{"compound": "Cu2S", "space_group": "P43212", "method": "AMSET without the carriers' screening of phonons (r²SCAN's bands fitted to HSE06's, with spin-orbit coupling)", "μh (AMSET, 600 K) [cm2/V·s]": 8, "(S²σ)_max for hole doping (AMSET, T = 600 K) [μW/(cm K²)]": 43.8, "p-type Seebeck coefficient S (10¹⁹ cm⁻³, 600 K, AMSET) [uV/K]": 609, "figure of merit zT at 600 K and optimal hole doping, using an assumed value of κl": 1.38, "hole drift mobility along the second-best axis at T = 600 K from AMSET [cm2/V·s]": 8, "polar optical phonon scattering rate of holes in the pure crystal at 600 K [per ps]": 77.6}